Q: What does r2SCAN+rVV10 shifted to the HSE06 gap give for SiTe in Cmc2₁?
A: The calculated absorption threshold measured from the band-gap energy is 0.45 eV, the direct optical absorption onset E_onset at 10 μm⁻¹ is 1.75 eV and the ideal solar cell efficiency η (thickness L = 0.5 μm, direct absorption) is 23.1 %.

Task: estimate the r2SCAN+rVV10 with HSE06 band edges result for I-42d ZnSnAs2(100) on P21/m HfSe3(101).
Answer: valence band lineup (film measured from the substrate) 0.06 eV and conduction band lineup (film measured from the substrate) -0.12 eV